DFT (PBE) run on monoclinic WO2 (space group P21/c) finished: formation energy per atom = -1.9 eV atom⁻¹; vs experimental value: formation enthalpy -589.5 kJ/mol (monoclinic, 298 K)
r2SCAN meta-GGA run on ZnAgSr2 (space group Fm-3m) finished: spectral position of the reflectivity minimum = 560 nm, reflectance at the dip minimum = 34 %
r2SCAN meta-GGA run on PtIrRh (space group P3m1) finished: mean Rh Bader volume = 13.4 Å3, mean Ir Bader volume = 14.6 Å3, mean Pt Bader volume = 15.2 Å3
HSE06 hybrid DFT run on NH4FeBr3 (space group P1) finished: calculated band gap Eg = 3.8 eV